Computed values

| Compound | Symmetry | System | Theory | Specific surface energy [J/m2] |
|---|---|---|---|---|
| tetragonal Ta4Ru intermetallic | I4/m | (210) facet | r2SCAN+rVV10 | 3.1 |